Simulation summary

| crystal | symmetry | method | first phonon band gap edge ratio from r2SCAN (upper/lower, 1 when there is no gap) | vibrational zero-point energy at the r²SCAN level [meV per atom] | S_vib(298 K, r2SCAN) [J/(mol K)] |
|---|---|---|---|---|---|
| Hg3BeS4 | I-42m, No. 121 | r2SCAN+rVV10, harmonic | 1.77 | 38.3 | 294.4 |
| CaZnBi2 | P4/nmm, No. 129 | r2SCAN+rVV10, harmonic | 1 | 17.5 | 192.0 |